DFT results

With r2SCAN meta-GGA, we obtain for the (100) face of Th2Pd2In (P4/mbm) (In-terminated, with Pd beneath and, on the other side, Pd-terminated, with Th beneath) an averaged surface energy E_surf of 1.36 J/m^2 and a mean direction-averaged surface stress (tensile positive) of 1.1 N/m.
With r2SCAN meta-GGA, we obtain for the (100) surface of La2Mg4IrPd (Amm2) (ending in Mg over LaIr and, on the other side, ending in Mg over LaPd) an averaged surface energy E_surf of 0.93 J/m^2 and a mean direction-averaged surface stress (tensile positive) of 1.1 N/m.